Computed values

At the DFT (PBE) level, La3Nd2Sb3 (space group P63/mcm, #193) (remark: 4f moments left out) shows a total spin moment of 0.00 μB/formula unit.

At the DFT (r2SCAN) level, SrTeO3 (space group Ama2, #40) shows a total spin moment of 0.00 μB/formula unit.